Task: estimate the r²SCAN result for Sc3Rh4 (R-3) (remark: metallic, and in good metals electrons carry most of the heat).
Answer: bulk/shear modulus ratio 3.69, longitudinal sound velocity 5.16 km s⁻¹, transverse sound velocity 2.30 km s⁻¹, Debye sound velocity vD 2.60 km s⁻¹, Debye temperature (ΘD) 306 K and κph,min 0.85 W/(m·K)

Task: estimate the r2SCAN+rVV10 result for CsRbNaBP2 (#12).
Answer: E_form -0.54 eV/atom

Task: estimate the r²SCAN result for Y3ThP4 (#65).
Answer: daylight transmission at 10 nm thickness 45 %, width of the hyperbolic frequency range 0.00 eV and absorptive part ε2 of the interband dielectric function averaged from 800 to 2500 nm 0.70

Task: estimate the r²SCAN result for Ba2BiIrO6 (P-1).
Answer: theoretical band gap Eg 0.12 eV

Q: What does r²SCAN give for ScHfNi10 (Pmmm)?
A: The avg. Bader vol. (Sc) is 10.7 Å3, the avg. Bader vol. (Hf) is 13.5 Å3 and the avg. Bader vol. (Ni) is 12.5 Å3.

Task: estimate the HSE06 result for Ag at an interstitial site in a-Sr20Ti20O60 (remark: this method missed its lab check; a learned potential made the glass).
Answer: standard deviation of the site distribution of vertical levels for the +2 to +1 transition, referenced to the valence band top 0.26 eV, standard deviation of the site distribution of vertical levels for the 0 to +1 transition, referenced to the valence band top 0.24 eV and standard deviation of the site distribution of vertical levels for the -1 to 0 transition, referenced to the valence band top 0.44 eV

Task: estimate the r²SCAN result for LaInTeO6 (#163).
Answer: mean on-site interatomic force constant (IFC) for La 147 N/m, mean on-site interatomic force constant (IFC) for In 292 N/m, mean on-site interatomic force constant (IFC) for Te 733 N/m and mean on-site interatomic force constant (IFC) for O 209 N/m

Task: estimate the r2SCAN+rVV10 with HSE06 band edges result for interstitial Se in HgCd3Se4 (Pmn21).
Answer: zero-phonon line energy E_ZPL for capture of an electron by the defect with charge +1 0.78 eV, E_rel (e⁻ capture at q = +1) 0.34 eV, PL peak position for radiative electron capture by the +1 charge state 0.44 eV and luminescence band width at 300 K for capture of an electron by the defect with charge +1 0.31 eV

Q: What does HSE06 give for the H–vacancy complex (H(i)–V(O)) in hafnon (HfSiO4)?
A: The pairing energy (Fermi energy at the valence band edge, > 0 is attractive) is -0.15 eV and the pairing energy (neutral defects, > 0 is attractive) is 2.20 eV.

Q: What does r²SCAN give for Sc6NiRh2 (Fmmm)?
A: The ρλ figure of merit along the worst transport axis is 20.4 ×10⁻¹⁶ Ω m² and the degree of spin polarization of the current is -8 %.

Task: estimate the rVV10 result for Hg4At3Br5 (Cm).
Answer: bulk modulus 14 GPa

Q: What does r²SCAN give for Y5Pt2Ge5 (#12)?
A: The colour parameter L* is 73, the redness (a*) is 4, the yellowness (b*) is 2 and the CIELAB chroma C* is 4.

Q: What does DD-RSH-CAM give for a P-on-S substitution in SrS2 (#140) (remark: further charges may be stable)?
A: The (1+/0) thermodynamic transition level above the valence band edge is 0.34 eV, the (1+/0) thermodynamic transition level below the conduction band edge is 2.66 eV, the (0/1-) thermodynamic transition level above the valence band edge is 0.97 eV and the (0/1-) thermodynamic transition level below the conduction band edge is 2.03 eV.

Q: What does r2SCAN+rVV10 with HSE06 band edges give for interstitial Mo in WMoSe4 (P-6m2)?
A: The number of unpaired electrons (q = +3) is 3, the number of unpaired electrons (q = +2) is 2 and the number of unpaired electrons (q = +1) is 1.

Task: estimate the r²SCAN result for Y3Zn4Si4 (#71).
Answer: elastic shear modulus 64 GPa and elastic modulus (E) 156 GPa

Task: estimate the r²SCAN result for CuAu2Zn (#123).
Answer: plasma frequency 8.39 eV, rms Fermi velocity ⟨v_F²⟩^(1/2) 11.9 ×10⁵ m/s, λ × ρ0 8.57 ×10⁻¹⁶ Ω m², minimum plasma frequency 7.48 eV, maximum plasma energy ħω_p 8.81 eV and ρ0λ along the best axis 7.94 ×10⁻¹⁶ Ω m²